First-principles data

cubic Cu3B7O13Br boracite was studied in DFT-r2SCAN, where its constant-volume heat capacity at 50 K equals 43 J/(mol K), its constant-volume heat capacity at 100 K equals 108 J/(mol K), its constant-volume heat capacity at 200 K equals 230 J/(mol K), its constant-volume heat capacity at 298 K equals 326 J/(mol K), its constant-volume heat capacity at 600 K equals 487 J/(mol K) and its constant-volume heat capacity at 1000 K equals 552 J/(mol K).
Sn3AgZr5 (space group P63/mcm) was studied in DFT-r2SCAN, where its constant-volume heat capacity at 50 K equals 82.8 J/(mol K), its constant-volume heat capacity at 100 K equals 162.0 J/(mol K), its constant-volume heat capacity at 200 K equals 205.2 J/(mol K), its constant-volume heat capacity at 298 K equals 216.0 J/(mol K), its constant-volume heat capacity at 600 K equals 222.3 J/(mol K) and its constant-volume heat capacity at 1000 K equals 224.1 J/(mol K).
YCu2O4 (space group C2/c) was studied in DFT-r2SCAN, where its constant-volume heat capacity at 50 K equals 15.4 J/(mol K), its constant-volume heat capacity at 100 K equals 51.1 J/(mol K), its constant-volume heat capacity at 200 K equals 106.4 J/(mol K), its constant-volume heat capacity at 298 K equals 135.1 J/(mol K), its constant-volume heat capacity at 600 K equals 162.4 J/(mol K) and its constant-volume heat capacity at 1000 K equals 170.1 J/(mol K).
Within r²SCAN+U, iron(II) orthogermanate (Fe2GeO4) (space group I41/a) is found to have a constant-volume heat capacity at 50 K of 14.0 J/(mol K), a constant-volume heat capacity at 100 K of 51.8 J/(mol K), a constant-volume heat capacity at 200 K of 106.4 J/(mol K), a constant-volume heat capacity at 298 K of 134.4 J/(mol K), a constant-volume heat capacity at 600 K of 162.4 J/(mol K) and a constant-volume heat capacity at 1000 K of 170.1 J/(mol K).
Cu2MnTe2 (space group F-43m) was studied in DFT-r2SCAN, where its constant-volume heat capacity at 50 K equals 56.5 J/(mol K), its constant-volume heat capacity at 100 K equals 97.0 J/(mol K), its constant-volume heat capacity at 200 K equals 116.5 J/(mol K), its constant-volume heat capacity at 298 K equals 121.0 J/(mol K), its constant-volume heat capacity at 600 K equals 123.5 J/(mol K) and its constant-volume heat capacity at 1000 K equals 124.5 J/(mol K).
Within r²SCAN+rVV10, ordered Mg0.5Hg0.5Se (space group Pmn21) is found to have a constant-volume heat capacity at 50 K of 20.6 J/(mol K), a constant-volume heat capacity at 100 K of 34.2 J/(mol K), a constant-volume heat capacity at 200 K of 44.4 J/(mol K), a constant-volume heat capacity at 298 K of 47.2 J/(mol K), a constant-volume heat capacity at 600 K of 49.2 J/(mol K) and a constant-volume heat capacity at 1000 K of 49.6 J/(mol K).
Within DFT-r2SCAN, Rh2SrAs2 (space group I4/mmm) is found to have a constant-volume heat capacity at 50 K of 43.5 J/(mol K), a constant-volume heat capacity at 100 K of 85.5 J/(mol K), a constant-volume heat capacity at 200 K of 112.0 J/(mol K), a constant-volume heat capacity at 298 K of 118.5 J/(mol K), a constant-volume heat capacity at 600 K of 123.0 J/(mol K) and a constant-volume heat capacity at 1000 K of 124.0 J/(mol K).
Within DFT-r2SCAN, dipotassium magnesium dicarbonate (K2Mg(CO3)2) (space group R-3m) is found to have a constant-volume heat capacity at 50 K of 33 J/(mol K), a constant-volume heat capacity at 100 K of 94 J/(mol K), a constant-volume heat capacity at 200 K of 152 J/(mol K), a constant-volume heat capacity at 298 K of 183 J/(mol K), a constant-volume heat capacity at 600 K of 232 J/(mol K) and a constant-volume heat capacity at 1000 K of 255 J/(mol K).